| formula | symmetry | method | result |
|---|---|---|---|
| Pb2CGe | P3m1 | PBE | unit cell volume (Z = 1) 103.8 Å³ |
| ScFeC2 | P4/nmm | r²SCAN | unit cell volume 82.96 Å³; number of atoms in the cell 8 |
| KTh2ONF4 | I-4m2 | r2SCAN+rVV10 | unit cell volume (18 atoms) 286.4 Å³ |
| Hf2Se | P63/mmc | PBEsol | unit cell volume (Z = 2) 121.7 Å³; volume per atom 20.29 Å³ |
| Sb5AlP6 | Pm | PET-OMat-S (machine-learned potential) | unit cell volume 278.2 Å³; number of formula units Z 1 |
| Sr4FeScO8 | P4/mmm | r²SCAN | unit cell volume (Z = 1) 195.9 Å³ |
| NaRhSeS | P3m1 | r²SCAN | unit cell volume 76.40 Å³; number of atoms in the cell 4; volume per atom 19.10 Å³ |
| α-V2O5 | Pmmn | r2SCAN+rVV10 | unit cell volume 172.6 Å³; number of atoms in the cell 14; volume per atom 12.33 Å³ |
| Pt3Cu | Cmmm | AM05 | unit cell volume (Z = 2) 112.9 Å³ |
| Tl2TeBr6 | P4/mnc | r2SCAN+rVV10 | unit cell volume (18 atoms) 583.9 Å³ |
| Ba4AsBr2Cl3 | Imm2 | r²SCAN | unit cell volume 767.4 Å³; number of atoms in the cell 20; volume per atom 38.37 Å³ |
| Li2CdPb | Fm-3m | PET-OMat-S (machine-learned potential) | unit cell volume (16 atoms) 322.9 Å³ |
| Nb4TiC3 | P6_3/mmc | PBEsol | unit cell volume 207.5 Å³; number of atoms in the cell 16 |
| Ca4Au2Ge | R-3m | PET-OMat-S (machine-learned potential) | unit cell volume (hexagonal axes) 572.7 Å³; number of formula units Z 3 |
| KTlPbI4 | Cm | AM05 | unit cell volume (14 atoms) 614.5 Å³; volume per atom 43.89 Å³ |
| TbTi2Ga4 | I4/mmm | r²SCAN | unit cell volume 247.8 Å³; number of formula units Z 2 |
| Li3Ag2F5 | Immm | PET-MAD-S 1.6 (machine-learned potential) | unit cell volume (Z = 2) 211.4 Å³ |
| normal spinel Mg2TiO4 | Fd-3m | PET-OMat-S (machine-learned potential) | unit cell volume (56 atoms) 607.5 Å³ |
| CaHg2Sb2 | P-3m1 | PET-OMAD-S (machine-learned potential) | unit cell volume 140.4 Å³; number of formula units Z 1 |
| YNi4ZnSn2 | R-3m | r²SCAN | unit cell volume (hexagonal axes) 380.4 Å³; number of formula units Z 3 |
| Eu2STe | P4/mmm | PBEsol | unit cell volume 112.9 Å³; number of formula units Z 1 |
| LaTiSe3 | Pnma | r²SCAN | unit cell volume 471.4 Å³; number of atoms in the cell 20 |
| Nb3VS8 | Imm2 | r2SCAN+D3(BJ) | unit cell volume (Z = 2) 454.3 Å³ |
| MnThI6 | P-31m | r2SCAN+U+rVV10 | unit cell volume 337.8 Å³; number of formula units Z 1; volume per atom 42.22 Å³ |